With r2SCAN shifted to the HSE06 gap, we obtain for BaZnF4 (Cmc21) a static refractive index n(0) of 1.52, a clamped-ion dielectric permittivity ε(∞) of 2.31, an index of refraction at 589 nm of 1.53, a long-wavelength birefringence of 0.017, a birefringence value (Δn) at λ = 589 nm of 0.017 and an Abbe's number of 93. In experiments on it, the refractive index is 1.5215 (single crystal, greatest principal value, along c axis (A21am setting)).
With HSEsol, we obtain for a (11-20) film of FrLuSe2 (about 8 Å thick (on the ordered crystal's own axes), with Cs for the outermost Fr) a calculated direct gap E$_g$,dir of 2.884 eV.
Calculations on 4H-AlN (P63mc) (at 300 K) with r²SCAN yield a lattice thermal conductivity (κ$_l$) along [100] of 260 W/(m K), a κ$_L$ along b of 260 W/(m K) and a c-axis lattice thermal conductivity of 200 W/(m K). When AlN (hexagonal, P63mc) is measured, the thermal conductivity is 285 W/(m K). When AlN (phase not stated) is measured, the thermal conductivity is 254 W/(m K) (ceramic, 293 K, sintered with Y2O3 24 h at 1900 C, no grain boundary phase left, 0.04 wt% O, laser flash).
With r²SCAN, we obtain for PtMgTeO$_6$ (P4$_2$nm) (300 K) a 50% thermal conductivity accumulation frequency of 82 cm⁻¹ and a 90% thermal conductivity accumulation frequency of 155 cm⁻¹.